Simulation summary

amorphous In92Zn8 oxide was studied in r2SCAN+rVV10 (remark: a learned potential made the glass), where its vibrational entropy at 300 K equals 2.75 k_B per atom and its zero-point energy equals 59.1 meV/atom.

Y7Cu3 (P63mc) was studied in DFT (r2SCAN), where its energy above hull equals 31 meV/atom, its cohesive energy equals 4.17 eV/atom, its states at Fermi level equals 0.83 per eV per atom, its unenhanced Sommerfeld coefficient equals 19.6 mJ/(mol K²) and its density equals 5.08 g/cm³.

PrPmIn2Te4 (P2/m) was studied in r2SCAN+rVV10 (remark: 4f levels left out), where its energy above hull equals 44 meV/atom, its states at Fermi level equals 0.03 per eV per atom, its unenhanced Sommerfeld coefficient equals 0.48 mJ/(mol K²), its density equals 6.11 g/cm³ and its formation energy with spin-orbit coupling equals -1.141 eV/atom.

Within PBEsol+DMFT, YRu2GeP (No. 107) is found to have an electronic heat capacity coefficient γ of 4.055 mJ/(mol K²).

Ti6FeNi (No. 139) was studied in DFT (r2SCAN), where its energy above hull equals 53 meV/atom, its cohesive energy equals 4.79 eV/atom, its states at Fermi level equals 0.94 per eV per atom, its unenhanced Sommerfeld coefficient equals 17.76 mJ/(mol K²) and its density equals 5.51 g/cm³.

Li3Pu3VS8 (No. 166) was studied in DFT (r2SCAN), where its energy above hull equals 29 meV/atom, its cohesive energy equals 4.58 eV/atom, its states at Fermi level equals 0.49 per eV per atom, its unenhanced Sommerfeld coefficient equals 17.2 mJ/(mol K²), its density equals 5.49 g/cm³ and its formation energy with spin-orbit coupling equals -1.729 eV/atom.

Within DFT (PBEsol), TiAgAl2 (No. 187) is found to have an entropy at 298.15 K of 118.28 J/(mol K).

Ca2Pd7P4 (No. 31) was studied in DFT (r2SCAN), where its energy above hull equals 24 meV/atom, its cohesive energy equals 4.39 eV/atom, its states at Fermi level equals 0.47 per eV per atom, its unenhanced Sommerfeld coefficient equals 14.4 mJ/(mol K²) and its density equals 7.31 g/cm³.

Within r2SCAN+rVV10, Ca6Te5 (No. 12) is found to have a vibrational entropy (50 K) of 64 J/(mol K), a vibrational entropy (100 K) of 178 J/(mol K), a vibrational entropy (200 K) of 341 J/(mol K), a vibrational entropy (298 K) of 444 J/(mol K), a vibrational entropy (600 K) of 634 J/(mol K) and a vibrational entropy (1000 K) of 772 J/(mol K).

glassy InGeTe (atomic ratio In:Ge:Te = 19:49:32) was studied in r2SCAN+rVV10 (remark: a learned potential made the glass), where its vibrational entropy at 300 K equals 5.20 k_B per atom and its zero-point energy equals 23.4 meV/atom.

Within DFT (r2SCAN), NbNi2Ir (No. 63) is found to have an energy above hull of 0.0 meV/atom, a cohesive energy of 6.15 eV/atom, a states at Fermi level of 0.37 per eV per atom, an unenhanced Sommerfeld coefficient of 3.48 mJ/(mol K²), a density of 12.81 g/cm³ and a formation energy with spin-orbit coupling of -0.434 eV/atom.

HfTaNbC3 (No. 156) was studied in PBEsol+DMFT, where its electronic heat capacity coefficient γ equals 4.110 mJ/(mol K²).

Within PBEsol+DMFT, Ca2Co3P (No. 166) is found to have an electronic heat capacity coefficient γ of 33.162 mJ/(mol K²).

Within DFT (r2SCAN), YPd2Bi (Pmmn) is found to have an energy above hull of 99 meV/atom, a cohesive energy of 4.42 eV/atom, a states at Fermi level of 0.18 per eV per atom, an unenhanced Sommerfeld coefficient of 1.68 mJ/(mol K²), a density of 10.36 g/cm³ and a formation energy with spin-orbit coupling of -0.731 eV/atom.

Within r2SCAN+rVV10, ordered Mg0.5Hg0.5Se (No. 115) is found to have an isochoric heat capacity (50 K) of 20.6 J/(mol K), an isochoric heat capacity (100 K) of 34.0 J/(mol K), an isochoric heat capacity (200 K) of 44.2 J/(mol K), an isochoric heat capacity (298 K) of 47.2 J/(mol K), an isochoric heat capacity (600 K) of 49.2 J/(mol K) and an isochoric heat capacity (1000 K) of 49.6 J/(mol K).

Within PBEsol+DMFT, Co5Pd (No. 164) (at 10 GPa) is found to have an electronic heat capacity coefficient γ of 83.22 mJ/(mol K²).